GaCuAu₂ (No. 123) by WC → unit-cell volume (Z = 1) 61.85 Å³, volume per atom 15.46 Å³
zinc-blende SiGe (No. 216) by PET-OMat-S (machine-learned potential) → cell volume V 175.6 Å³, number of formula units Z 4
ErFe2B2 (I4/mmm) by r²SCAN (remark: doubtful) → cell volume V (Z = 2) 113.0 Å³
AlTi₂W (No. 131) by PET-OMAD-S (machine-learned potential) → unit cell volume 124.7 Å³, number of formula units Z 2, volume per atom 15.59 Å³
Al₂ScLaO₆ (No. 155) by MACE-MPA-0 (machine-learned potential) → conventional cell volume (hexagonal axes) 315.5 Å³, number of formula units Z 3
Pb2TeO5 (C2/c) by SevenNet-0 (machine-learned potential) → volume of the unit cell 495.2 Å³, number of formula units Z 4
SnUK₂Te₄ (No. 10) by r2SCAN+rVV10 → unit cell volume 289.6 Å³, number of atoms in the cell 8
Y₂CaF₈ (No. 12) by r²SCAN → cell volume V (Z = 2) 277.6 Å³, volume per atom 12.62 Å³
ReGaNCl₇ (No. 8) by rev-vdW-DF2 → conventional cell volume (20 atoms) 518.2 Å³
AlB2-type chromium diboride (No. 191) by optB86b-vdW → unit cell volume (3 atoms) 22.92 Å³
Cd₂MgF₆ (No. 162) by rMS-RPBEl → cell volume 126.7 Å³, number of atoms in the cell 9, volume per atom 14.08 Å³
GaInO₃ (No. 54) by r2SCAN+D3(BJ)-ATM → unit cell volume (Z = 4) 241.1 Å³
Ta₃CP₂ (No. 38) by r²SCAN → cell volume 379.7 Å³, number of atoms in the cell 24, volume per atom 15.82 Å³
demicheleite-(I) (bismuth sulfide iodide) by r2SCAN+rVV10 → unit cell volume (Z = 4) 370.9 Å³
AlCu₂Ba (No. 166) by r²SCAN → unit cell volume (hexagonal axes, Z = 3) 275.5 Å³
Al₆CoSr (No. 123) by r²SCAN → unit cell volume 151.2 Å³, number of atoms in the cell 8